Computed values

Calculations on Ag8Cu7Al (P3m1) with PET-OMat-S (machine-learned potential) yield a cell volume of 242.9 Å³ and a number of formula units Z of 1.
With r²SCAN+rVV10, we obtain for Ca2HfO4 (Pbca) a cell volume V of 381.6 Å³, a number of atoms in the cell of 28 and a volume per atom of 13.63 Å³.